{"formula": "(10-13) Fe2Co surface", "sg": "P-3m1", "case": "slab: large", "xc": "RPBE", "RPBE ΔE_ads(*N) [eV]": -0.84}